Calculated properties

At the AMSET without the carriers' screening of phonons (r²SCAN's bands fitted to HSE06's, with spin-orbit coupling) level, In5P3S3 (space group Pmm2) shows a μ_n at 900 K from AMSET of 58 cm²/(V s), a maximum n-type power factor at 900 K (AMSET) of 4.2 μW/(cm K²), a S (AMSET, n_e = 10¹⁹ cm⁻³, T = 900 K) of -218 μV K⁻¹, a maximum figure of merit zT under electron doping at 900 K using an assumed lattice thermal conductivity of 0.31, an AMSET-calculated n-type mobility at 900 K along the axis with the second-highest mobility of 58 cm²/(V s) and a polar optical phonon scattering rate of electrons in the pure crystal at 900 K of 146.5 per ps.